Computed values

crystal	symmetry	theory	result
TaNb2Au6	R-3m	r2SCAN meta-GGA	cell volume (hexagonal axes) 463.8 Å³; number of atoms in the cell 27; volume per atom 17.18 Å³
YNi2B2C	I4/mmm	r2SCAN meta-GGA	cell volume 128.9 Å³; number of formula units Z 2
HfZr3C3	Pm-3m	r2SCAN meta-GGA	cell volume (7 atoms) 102.1 Å³; volume per atom 14.59 Å³
InSc3Ag2	P4/mmm	r2SCAN meta-GGA	cell volume 124.5 Å³; number of atoms in the cell 6
Ge2CO2	I-4m2	PBE+D3(BJ)	cell volume 121.6 Å³; number of atoms in the cell 10; volume per atom 12.16 Å³
Sc5Ni2Bi	I4/mcm	r2SCAN meta-GGA	cell volume 662.4 Å³; number of formula units Z 4
TlAsSe2	P2_1/c	r2SCAN0	cell volume 1868 Å³; number of atoms in the cell 64
Ba3RuSb2O6	P-3m1	r2SCAN meta-GGA	cell volume (Z = 1) 204.8 Å³
NaTlB2Cl8	R-3	r2SCAN+rVV10	cell volume (hexagonal axes) 827.3 Å³; number of formula units Z 3
InAl2As3	P3m1	DFT (PBEsol)	cell volume (Z = 1) 147.6 Å³
Ti3Al5	P4/mmm	SevenNet-l3i5 (machine-learned potential)	cell volume 126.0 Å³; number of atoms in the cell 8
Y2FeBr2	P-3m1	r2SCAN+rVV10	cell volume (5 atoms) 134.0 Å³; volume per atom 26.80 Å³